Calculated properties

Ga4Sn3Pb (space group I-42m) by PET-OMAD-S (machine-learned potential) -> unit cell volume 372.2 Å³, number of formula units Z 2, volume per atom 23.26 Å³
GaInAs2 (space group P3m1, #156) by PET-MAD-S 1.6 (machine-learned potential) -> volume of the unit cell (4 atoms) 102.6 Å³, volume per atom 25.66 Å³
Al4CuPt (space group Cmme, #67) by DFT-PBEsol -> unit-cell volume (24 atoms) 370.4 Å³, volume per atom 15.43 Å³
Mg6RuIn2 (space group P-62m) by MS1 -> volume of the unit cell 188.4 Å³, number of formula units Z 1
Ga2Ni4Sr3 (space group C2/m, #12) by DFT-r2SCAN -> unit-cell volume (18 atoms) 375.8 Å³
AgLiAt2 (space group P3m1, #156) by r2SCAN+rVV10 -> unit cell volume 145.8 Å³, number of formula units Z 1, volume per atom 36.46 Å³
Zr5B3 (space group I4/mcm) by DFT-r2SCAN -> unit cell volume (Z = 4) 505.9 Å³
W2Se3S (space group Cm) by r2SCAN+rVV10 -> volume of the unit cell 483.2 Å³, number of atoms in the cell 24, volume per atom 20.13 Å³
Ge5C3 (space group P-43m, #215) by DFT-PBE -> conventional cell volume (8 atoms) 118.9 Å³
BeNiCo3B3 (space group Pmc2_1, #26) by DFT-PBEsol -> unit cell volume 124.6 Å³, number of atoms in the cell 16
CSe2 (space group P4_2/mnm, #136) by optB88-vdW -> unit-cell volume 182.7 Å³, number of atoms in the cell 6
HgCd2Se2Te (space group Cm, #8) by DFT-r2SCAN -> conventional cell volume (12 atoms) 373.7 Å³, volume per atom 31.14 Å³
LiRbGeF6 (space group P312, #149) by DFT-PBEsol -> cell volume V (9 atoms) 139.1 Å³
Cu2Bi2LaO4Se2 (space group I4/mmm, #139) by r2SCAN+rVV10 -> conventional cell volume (Z = 2) 382.6 Å³
ZrRuCoMg (space group F-43m) by DFT-HSE06 (remark: doubtful: a missing or small moment may come from starting with too little spin, or none) -> cell volume V (16 atoms) 243.2 Å³
AsP3 (space group R-3m) by DFT (LDA) -> volume of the conventional unit cell (hexagonal axes) 402.9 Å³, number of formula units Z 6, volume per atom 16.79 Å³
In4AgNi (space group P4/mmm, #123) by HSE12s+SOC -> unit cell volume 130.6 Å³, number of atoms in the cell 6
Fe2YMg2 (space group I4/mmm, #139) by DFT (LDA) -> unit cell volume (Z = 2) 178.3 Å³
Mo2W3Nb (space group P4/mmm, #123) by DFT-PBEsol -> volume of the unit cell 94.92 Å³, number of formula units Z 1, volume per atom 15.82 Å³
zinc-blende GaSb (space group F-43m, #216) by DFT-r2SCAN -> cell volume V 229.9 Å³, number of formula units Z 4
RbB2F7 (space group C2, #5) by r2SCAN0 -> unit-cell volume (Z = 2) 316.4 Å³
NaCl-type BaO by TPSS -> volume of the unit cell 170.6 Å³, number of atoms in the cell 8
SnMgTeO6 (space group P-31c, #163) by DFT-r2SCAN -> volume of the conventional unit cell (18 atoms) 198.7 Å³, volume per atom 11.04 Å³
Y3GeTeSe (space group C2, #5) by mBEEF -> volume of the conventional unit cell (Z = 2) 318.3 Å³, volume per atom 26.53 Å³
PTeI (space group R3m, #160) by HSE06+D3 -> unit cell volume (hexagonal axes, 9 atoms) 249.5 Å³
BaB2HfO6 (space group R-3, #148) by WC -> volume of the conventional unit cell (hexagonal axes, 30 atoms) 385.8 Å³
HgBa3N2O (space group P4/mmm, #123) by DFT-PBEsol -> cell volume V 156.5 Å³, number of atoms in the cell 7
Fe2Cr3O12 (space group C2/c) by r2SCAN+U+rVV10 -> cell volume 999.6 Å³, number of formula units Z 4
SnCo4U (space group F-43m, #216) by DFT (LDA) -> cell volume (24 atoms) 314.3 Å³, volume per atom 13.10 Å³
AlZnScO4 (space group R3m, #160) by DFT-PBEsol -> unit cell volume (hexagonal axes) 225.0 Å³, number of formula units Z 3, volume per atom 10.72 Å³
Y2GaAl3N6 (space group Cm) by DFT-PBEsol -> unit cell volume 304.8 Å³, number of atoms in the cell 24
Ba2OI2 (space group Ibam, #72) by DFT-PBE -> conventional cell volume 752.5 Å³, number of formula units Z 4